We ran r2SCAN+rVV10 on RbGaBiH (P3m1, trigonal) and found that its cell volume V is 108.2 Å³ and its number of atoms in the cell is 4.
We ran HSE06 hybrid DFT on TiMoCu₂ (Imm2, orthorhombic) and found that its cell volume V is 110.6 Å³, its number of formula units Z is 2 and its volume per atom is 13.83 Å³.